Simulation summary

Crystal	Symmetry	System	Functional	Result
TaNb6In	Pm-3	-	SevenNet-0 (machine-learned potential)	lowest ω_opt(Γ) (< 0 if imaginary) 90.16 cm-1
ordered Mg₀.₂₅Cd₀.₅Zn₀.₂₅Se	No. 38	-	PET-OMat-S (machine-learned potential)	lowest ω_opt(Γ) (< 0 if imaginary) 38.23 cm-1; lattice thermal conductivity at 300 K, averaged over x, y and z 5.445 W/(m K); direction-averaged lattice contribution to the thermal conductivity at 300 K with every element isotopically pure 5.585 W/(m K)
W₅Mo₄	No. 139	-	r²SCAN	lowest ω_opt(Γ) (< 0 if imaginary) 119.9 cm-1
Ba₂CoAuN	No. 123	-	HSE06	lowest ω_opt(Γ) (< 0 if imaginary) 41.22 cm-1
ordered Sc₀.₂₅Al₀.₇₅N	No. 38	-	PBEsol	lowest ω_opt(Γ) (< 0 if imaginary) 171.7 cm-1; lattice thermal conductivity at 300 K, averaged over x, y and z 81.15 W/(m K); direction-averaged lattice contribution to the thermal conductivity at 300 K with every element isotopically pure 81.22 W/(m K)
MgNi₃Ag₂	No. 164	on the lattice of MgPd3Ag2	r²SCAN	lowest ω_opt(Γ) (< 0 if imaginary) 58.78 cm-1
Fe3Al2Pb	P-6m2	-	PBEsol	lowest ω_opt(Γ) (< 0 if imaginary) 108.3 cm-1
LaCuO	No. 129	on the lattice of LaAuO	HSE06	lowest ω_opt(Γ) (< 0 if imaginary) -40.34 cm-1
Cu₂TeBr₆	No. 148	-	r²SCAN+D3(BJ)	lowest ω_opt(Γ) (< 0 if imaginary) 44.98 cm-1
L21 ZrRu₂Sn	-	-1% biaxial strain in the (001) plane	HISS	lowest ω_opt(Γ) (< 0 if imaginary) 196.0 cm-1
Rh2Cd3	P-3m1	-	PBEsol	lowest ω_opt(Γ) (< 0 if imaginary) 92.86 cm-1
PbH₂CdO₂Cl₂	No. 156	-	WC	lowest ω_opt(Γ) (< 0 if imaginary) 38.31 cm-1